DFT results

Crystal & Space group & Functional & Result \\
\hline
SrCaSi2P4 & I-4 & r2SCAN & cell volume V 357.3 Å³; number of atoms in the cell 16 \\
rubidium germanium bromide (RbGeBr₃) & Pc, #7 & r²SCAN+rVV10 & cell volume V 678.8 Å³; number of formula units Z 4 \\